Calculated properties

Within r2SCAN+rVV10, Ta13W3 in #38 is found to have a unit cell volume of 557.8 Å³ and a number of formula units Z of 2.

Within r2SCAN, CoCrS3 in #11 is found to have a cell volume V of 162.9 Å³ and a number of atoms in the cell of 10.

PdSn4 in #68 was studied in PET-OMat-S (machine-learned potential), where its unit cell volume equals 498.1 Å³ and its number of formula units Z equals 4.

Within TM, CHf2N in #141 is found to have a cell volume of 190.0 Å³ and a number of atoms in the cell of 16.

Within r2SCAN, GaInO3 in #161 is found to have a volume of the unit cell (hexagonal axes) of 329.7 Å³ and a number of atoms in the cell of 30.

CoFeO4Zn in #74 was studied in r2SCAN+U, where its unit cell volume (Z = 4) equals 296.5 Å³.

Sc4SiTe3 in #166 was studied in r2SCAN, where its conventional cell volume (hexagonal axes) equals 585.1 Å³ and its number of atoms in the cell equals 24.

Within PET-OMat-S+D3(BJ) (machine-learned potential), Zn3Zr2TiN6 in P31m is found to have a unit cell volume (Z = 1) of 140.6 Å³.

Within r2SCAN, CuI2Rb3 in #71 is found to have a unit cell volume (12 atoms) of 586.1 Å³.

Within PBE, A15 Nb3Si in #223 is found to have a unit cell volume of 133.6 Å³ and a number of atoms in the cell of 8.

Within RPBE, Pd3Bi2Se2 in C2/m is found to have a unit cell volume (28 atoms) of 657.9 Å³.

Within r2SCAN, IrNa6O6 in #148 is found to have a volume of the conventional unit cell (hexagonal axes) of 496.5 Å³, a number of atoms in the cell of 39 and a volume per atom of 12.73 Å³.